Computed values

We ran derived from the RPA on the volume (on r2SCAN's orbitals) on Ag2GeSeS2 (Cmc21) and found that its theoretical density from the RPA equilibrium volume is 5.13 g cm⁻³.